Computed values

When YbAg3 (space group No. 59) is calculated with PBEsol, quasi-harmonic to first order, at constant pressure, with the electrons' part, if any, the C_p at 300 K (PBEsol) is 105.6 J/(mol K).
When Bi2GeSe4 (space group No. 166) is calculated with PET-MAD, harmonic (on a structure that the potential relaxed and DFT didn't), the upper-to-lower edge frequency ratio of the lowest phonon band gap (machine-learning potential, 1 if no gap) is 1, the zero-point vibrational energy (ZPVE) from a machine-learning interatomic potential is 18.2 meV atom⁻¹, the S_vib (298 K, MLIP) is 328.3 J/(mol K) and the harmonic phonon heat capacity at 298 K calculated with a machine-learned potential is 170.8 J/(mol K).
Experiment gives CdTiO3 (R-3) a standard entropy of 104.6 J/(mol K) (hexagonal, 298 K). Experiment gives CdTiO3 (phase not stated) a heat capacity of 98.5 J/(mol K) (298 K). When ilmenite CdTiO3 (space group No. 148) is calculated with PET-OMAD-S (machine-learned potential), the lowest zone-centre optic mode frequency (negative when imaginary) is 105.8 cm⁻¹, the average linear thermal expansion coefficient at 300 K is 8.310 10⁻⁶/K, the thermodynamic Grüneisen parameter γ_th at 300 K is 1.411, the heat capacity at constant pressure (300 K) is 99.95 J/(mol K) and the absolute entropy at 298.15 K is 104.90 J/(mol K).
When Cs6Cu7Cd8Bi31 (space group No. 146) (element: Cs) is calculated with a learned potential, harmonic, at constant volume, on a structure that the potential relaxed and DFT didn't, the harmonic phonon heat capacity at 298 K calculated with a machine-learned potential is 1279 J/(mol K).
When LiHf2TiN4 (space group No. 119) is calculated with PBEsol, quasi-harmonic to first order, at constant pressure, the C_p at 300 K (PBEsol) is 156.8 J/(mol K).
When MgPd6SnB (space group F-43m) is calculated with PBEsol, quasi-harmonic to first order, at constant pressure, with the electrons' part, if any, the C_p at 300 K (PBEsol) is 212.4 J/(mol K).
When CaMg2Bi2 (space group No. 164) (at 2 GPa) is calculated with PET-OMAD-S (machine-learned potential), the lowest zone-centre optic mode frequency (negative when imaginary) is 62.30 cm⁻¹, the average linear thermal expansion coefficient at 300 K is 12.20 10⁻⁶/K, the CTE perpendicular to c at 300 K is 9.089 10⁻⁶/K, the linear thermal expansivity along c at 300 K is 18.42 10⁻⁶/K, the thermodynamic Grüneisen parameter γ_th at 300 K is 1.178 and the heat capacity at constant pressure (300 K) is 120.30 J/(mol K).
We ran PBEsol, quasi-harmonic to first order, at constant pressure, with the electrons' part, if any on Pr3Mg2Au3Pb (space group No. 38) and found that its C_p at 300 K (PBEsol) is 227.7 J/(mol K).